* KAlSe2 (potassium aluminum selenide) in I4/mcm, no. 140: r²SCAN unit cell volume (16 atoms) 419.4 Å³
* Ba2PI in R-3m, no. 166: r²SCAN unit cell volume (hexagonal axes) 489.7 Å³, number of formula units Z 3
* LaSbAs2O8 in I-4, no. 82: PBEsol0 unit cell volume (Z = 2) 296.2 Å³
* KInSe2 (potassium indium selenide) in R-3m, no. 166: PBEsol unit cell volume (hexagonal axes, 12 atoms) 321.6 Å³
* intermetallic Y2Pt3AgAl4 in P-4m2, no. 115: r²SCAN unit cell volume 186.3 Å³, number of formula units Z 1, volume per atom 18.63 Å³
* CuFeNbO6 (copper iron niobium oxide) in P222, no. 16: r2SCAN+U unit cell volume (36 atoms) 396.4 Å³
* Nb2CoNiSi2 (niobium cobalt nickel silicide) in R-3m, no. 166: SevenNet-l3i5 (machine-learned potential) unit cell volume (hexagonal axes, Z = 3) 278.9 Å³, volume per atom 15.50 Å³
* MnP-type PdSi: r²SCAN unit cell volume 118.1 Å³, number of atoms in the cell 8, volume per atom 14.76 Å³
* La3Fe2O3P2 in I4/mmm, no. 139: r²SCAN unit cell volume (20 atoms) 301.1 Å³
* NbWCN in P3m1, no. 156: PBE unit cell volume 43.19 Å³, number of atoms in the cell 4
* BaMgF4 (barium magnesium fluoride) in Cmcm, no. 63: r²SCAN unit cell volume 338.2 Å³, number of formula units Z 4, volume per atom 14.09 Å³
* intermetallic Au5InAl4 in P4/mmm, no. 123: TM unit cell volume (10 atoms) 167.8 Å³, volume per atom 16.77 Å³
* InGa6As3Sb4 in R3m, no. 160: N12 unit cell volume (hexagonal axes, Z = 3) 1127 Å³, volume per atom 26.83 Å³
* K2BaPuF8 (potassium barium plutonium fluoride) in I-4m2, no. 119: r²SCAN unit cell volume 419.0 Å³, number of atoms in the cell 24, volume per atom 17.46 Å³
* B2 VRu in Pm-3m, no. 221: SCAN unit cell volume (2 atoms) 26.34 Å³
* Li6PtPb2 in P-62m: PBEsol unit cell volume (Z = 1) 161.7 Å³
* FeCo2O4 in Fd-3m: PBEsol unit cell volume (Z = 8) 523.3 Å³
* TlC2O2 in P-1, no. 2: r2SCAN+rVV10 unit cell volume (10 atoms) 151.0 Å³
* SrLaCoFeO6 in Cm, no. 8: r2SCAN+U unit cell volume 228.0 Å³, number of formula units Z 2
* intermetallic HfZr3 in P-6m2, no. 187: PBEsol unit cell volume 89.05 Å³, number of formula units Z 1, volume per atom 22.26 Å³
* BaMg2Si2 (barium magnesium silicide) in I4/mmm, no. 139: MACE-MPA-0 (machine-learned potential) unit cell volume (Z = 2) 239.2 Å³
* ZnTeO4 in P2/c, no. 13: MACE-MPA-0 (machine-learned potential) unit cell volume (12 atoms) 140.8 Å³, volume per atom 11.73 Å³
* Cs2LiAlH6 (cesium lithium aluminum hydride) in Fm-3m, no. 225: r2SCAN+rVV10 unit cell volume 591.2 Å³, number of atoms in the cell 40
* Zn2SeTe in P-4m2, no. 115: PBEsol unit cell volume (4 atoms) 100.5 Å³